We ran PBEsol on HfSiC$_{2}$ (P3m1) (uniaxial [1$\bar{1}$00] strain of -0.8%) and found that its longitudinal speed of sound in a polycrystal is 5.863 km/s, its transverse speed of sound in a polycrystal is 2.863 km/s and its elastic Debye temperature is 407.2 K.

When Mo$_{2}$WTe$_{6}$ (Cm) is calculated with r2SCAN, the electronic permittivity by r2SCAN is 16.91.

We ran PBE on Ge2TeS (R3m) and found that its volume is 24.6 Å³ per atom.

When Ni$_{2}$AsSe (P$\bar{6}$m2) is calculated with r2SCAN, the shear modulus is 44 GPa and the Young's modulus is 118 GPa.

When Fe$_{2}$CeSi$_{2}$ (I4/mmm) is calculated with r2SCAN, the density is 6.22 g/cm³, the cohesive energy is 5.04 eV/atom and the states at Fermi level is 0.53 per eV per atom.

We ran r2SCAN+rVV10 on 1T-Sc$_{2}$CCl$_{2}$ and found that its density is 3.18 g/cm³, its energy above competing phases is -59 meV/atom and its cohesive energy is 5.63 eV/atom.

When D022 Al$_{3}$Nb (I4/mmm) is calculated with PBE, the density of states within about 0.4 eV of the Fermi level is 0.161 states/eV per atom.

We ran DD-r2SCANH with spin-orbit coupling on ThCaF$_{6}$ (P$\bar{6}$) and found that its excess of the least direct gap over the band gap by DD-r2SCANH is 0.17 eV.

We ran PBE on IrW$_{2}$B$_{2}$ (Immm) and found that its density is 16.83 g/cm³, its energy above competing phases is 51 meV/atom, its cohesive energy is 7.64 eV/atom and its states at Fermi level is 0.40 per eV per atom.

We ran HSE06 on CuLuSeS (P2$_{1}$/m) and found that its calculated band gap is 2.32 eV.

When Al$_{3}$Co (P4/mmm) is calculated with PET-OMat-S (machine-learned potential), the lowest optical phonon at the zone centre (negative if imaginary) is 70.27 cm⁻¹.

When GaAlSb2 (P3m1) is calculated with PET-OMAD-S (machine-learned potential), the lowest optical phonon at the zone centre (negative if imaginary) is 43.51 cm⁻¹.

We ran r2SCAN, of the electrons alone, at long wavelengths on ScBi$_{3}$O$_{3}$F$_{6}$ (R$\bar{3}$) and found that its refractive index is 1.862 and its birefringence is 0.042.

When alpha-BeO is calculated with the RPA on formation and cohesion (on PBEsol's orbitals), the formation energy by the RPA is -3.02 eV per atom and the cohesive energy by the RPA is 5.82 eV per atom. Experiment gives BeO (P63mc) a formation enthalpy of -598.7 kJ/mol, or -3.1027 eV/atom (bromellite, 298 K) and a cohesive energy of 281 kcal/mol.

We ran a switching path (energies and Berry phases in r2SCAN+rVV10) on (AsI3)(PI3) (P3) and found that its ideal switching field is 18.3 MV/cm.

We ran PBEsol on Sc$_{2}$ON (R$\bar{3}$m) and found that its resistivity at 300 K is 10.4 μΩ cm.